Calculated properties

Compound  Space group  Functional  Cell volume V (hexagonal axes, Z = 3) [Å³]
Li₅BaZn₄  R-3m  r²SCAN  608.1